We ran DFT (r2SCAN) on InGa6Al in Amm2 and found that its theoretical band gap is 0.0 eV.

In experiments on Al0.5In0.5N (alloy, wurtzite, P63mc), the optical gap is 2.56 eV (film, sputtered on sapphire, degenerate n-type 10^20-10^21 cm-3, Burstein-Moss shifted). When InAlN2 in P3m1 (at 5 GPa) is calculated with TASK, the theoretical band gap is 2.0 eV.

When erbium nickel boride (Er2Ni21B6) in Fm-3m is calculated with DFT (r2SCAN) (remark: 4f levels left out), the theoretical band gap is 0.0 eV.

We ran hybrid DFT (HSE06) on silver bismuth neptunium sulfide (Ag3Bi3NpS8) in R-3m and found that its theoretical band gap is 1.1 eV.

When Rb2Li2TeSe in Imma (+2% uniaxial strain along [001]) is calculated with mBEEF, the theoretical band gap is 3.0 eV.

We ran rev-vdW-DF2 on platinum tin niobium sulfide (PtSn2Nb2S10) in P-3m1 (at 4 GPa) and found that its theoretical band gap is 0.0 eV.

As measured, unstrained KGaSnS4 (cubic, Pa-3) has a band gap of 2.1 eV. When KGaSnS4 in I-4 (+0.75% biaxial strain in the (001) plane) is calculated with DFT (PBEsol), the theoretical band gap is 2.4 eV.

When RbKCdO2 in I4mm is calculated with hybrid DFT (HSE06), the theoretical band gap is 3.0 eV.

We ran hybrid DFT (HSE06) on BaCaTaNbO6 in F-43m and found that its theoretical band gap is 0.0 eV.

We ran GW (G₀W₀@r2SCAN) on LiSrTa2O6(OH) in Ama2 and found that its theoretical band gap is 4.5 eV.

We ran r2SCAN+rVV10 on scandium chloride (ScCl5) in P2/m and found that its theoretical band gap is 2.6 eV.

We ran HSE06+D3(BJ) on a sheet of TaTe3 in P21/m (2 layers) and found that its theoretical band gap is 0.0 eV.

When the (010) face of lanthanum ruthenium silicide (LaRuSi2) in P21/m (4.1 Å film) is calculated with hybrid DFT (HSE06), the theoretical band gap is 0.0 eV.

When PbAs2O6 in P-31m is calculated with DD-r2SCANH with spin-orbit coupling, the theoretical band gap is 4.6 eV.

We ran rVV10 on Br4I3Cl in Imm2 and found that its theoretical band gap is 1.0 eV.

We ran DFT (r2SCAN) on intermetallic Hf3Au2Al4 in C2/m and found that its theoretical band gap is 0.0 eV.

We ran r2SCANh on lead tin mercury selenide (Pb2Sn2HgSe5) in Cm (on the lattice of Pb2Sn2HgS5) and found that its theoretical band gap is 0.6 eV.

Measurements on CdS (F-43m) find a band gap of 2.42 eV (sphalerite, 298 K). When cubic CdS in F-43m is calculated with hybrid DFT (HSE06), the theoretical band gap is 2.1 eV.

When beryllium osmium germanide (BeOsGe) in I4mm is calculated with MN12-SX, the theoretical band gap is 0.9 eV.

When the (001) intermetallic MgHf5Ir6 surface in Immm (13.0 Å film) is calculated with hybrid DFT (HSE06), the theoretical band gap is 0.0 eV.

As measured, BaSnO3 (Pm-3m) has a band gap of 3.0 eV. We ran DFT (r2SCAN) on cubic perovskite BaSnO3 and found that its theoretical band gap is 1.6 eV.

When LaAuAs2 in P4/nmm is calculated with DFT (r2SCAN), the theoretical band gap is 0.0 eV.

When K2CaCeTe4 in P2/m is calculated with hybrid DFT (HSE06), the theoretical band gap is 1.2 eV.

When niobium carbide (Nb3C2) in Cmcm is calculated with hybrid DFT (HSE06), the theoretical band gap is 0.0 eV.

Experimentally, unstrained CuInS2 (chalcopyrite, I-42d) has a band gap of 1.54 eV (298 K). When CuAu-ordered CuInS2 (-1% biaxial strain in the (001) plane) is calculated with DFT (r2SCAN), the theoretical band gap is 0.3 eV.